{"compound": "La2Y3ScSe9", "space_group": "P3m1, #156", "method": "HSE", "conventional cell volume (Z = 1) [Å³]": 408.7}
{"compound": "ScPtGaAl", "space_group": "Cmc21", "method": "MACE-MPA-0 (machine-learned potential)", "conventional cell volume (16 atoms) [Å³]": 275.3}
{"compound": "CrB-type SrSi", "method": "SevenNet-0 (machine-learned potential)", "conventional cell volume [Å³]": 223.1, "number of formula units Z": 4}
{"compound": "GaScN2", "space_group": "P3m1, #156", "method": "r²SCAN", "conventional cell volume [Å³]": 51.88, "number of formula units Z": 1, "volume per atom [Å³]": 12.97}
{"compound": "Ca4Zn2Al", "space_group": "R-3m, #166", "method": "r²SCAN", "conventional cell volume (hexagonal axes) [Å³]": 585.8, "number of atoms in the cell": 21}
{"compound": "Nb3Fe4Ge4", "space_group": "Immm, #71", "method": "r²SCAN", "conventional cell volume [Å³]": 324.1, "number of atoms in the cell": 22}
{"compound": "pyrochlore Y2Ti2O7", "method": "SCAN", "conventional cell volume [Å³]": 1025, "number of atoms in the cell": 88}
{"compound": "MgW5O16", "space_group": "Pc", "method": "r2SCAN+U", "conventional cell volume (44 atoms) [Å³]": 576.0}
{"compound": "EuYbAg2Sb2", "space_group": "P3m1", "method": "r²SCAN", "conventional cell volume [Å³]": 153.5, "number of formula units Z": 1}
{"compound": "ThSeBr2", "space_group": "C2/m, #12", "method": "rev-vdW-DF2", "conventional cell volume [Å³]": 469.8, "number of atoms in the cell": 16, "volume per atom [Å³]": 29.36}
{"compound": "GeSi5", "space_group": "P-3m1, #164", "method": "r²SCAN", "conventional cell volume [Å³]": 246.3, "number of atoms in the cell": 12}
{"compound": "Sc2TeS2", "space_group": "Immm", "method": "r²SCAN", "conventional cell volume [Å³]": 252.0, "number of formula units Z": 2, "volume per atom [Å³]": 25.20}
{"compound": "2H-SiGe", "method": "GGA-PBEsol", "conventional cell volume [Å³]": 85.67, "number of formula units Z": 2}
{"compound": "Ag12Al17", "space_group": "I-43m, #217", "method": "r²SCAN", "conventional cell volume [Å³]": 979.0, "number of formula units Z": 2}
{"compound": "La2AgAl4Si3", "space_group": "P-4m2", "method": "r²SCAN", "conventional cell volume (Z = 1) [Å³]": 198.8, "volume per atom [Å³]": 19.88}
{"compound": "rock-salt ZrC", "space_group": "Fm-3m", "method": "GGA-PBE", "conventional cell volume [Å³]": 104.5, "number of formula units Z": 4}
{"compound": "NbPSe", "space_group": "Immm, #71", "method": "optB88-vdW", "conventional cell volume (12 atoms) [Å³]": 215.9, "volume per atom [Å³]": 17.99}
{"compound": "Co2HfSi2", "space_group": "I4/mmm, #139", "method": "optB88-vdW", "conventional cell volume (Z = 2) [Å³]": 133.5, "volume per atom [Å³]": 13.35}
{"compound": "Ba2ThUS6", "space_group": "P2_1/c, #14", "method": "r2SCAN+rVV10", "conventional cell volume (20 atoms) [Å³]": 577.0}
{"compound": "C3H5N5", "space_group": "P2_1/c, #14", "method": "r2SCAN+rVV10", "conventional cell volume (52 atoms) [Å³]": 438.9}
{"compound": "YSc3O6", "space_group": "Ia-3, #206", "method": "r²SCAN", "conventional cell volume [Å³]": 1010, "number of atoms in the cell": 80, "volume per atom [Å³]": 12.62}
{"compound": "Cu2S", "space_group": "Cmcm, #63", "method": "HSE", "conventional cell volume [Å³]": 206.0, "number of atoms in the cell": 12}
{"compound": "ordered Hf0.5Zr0.5TaGe", "space_group": "I4mm, #107", "method": "MACE-MPA-0 (machine-learned potential)", "conventional cell volume [Å³]": 223.4, "number of atoms in the cell": 12}
{"compound": "Ba6AuN", "space_group": "P-31m", "method": "r2SCAN+rVV10", "conventional cell volume [Å³]": 399.8, "number of atoms in the cell": 8}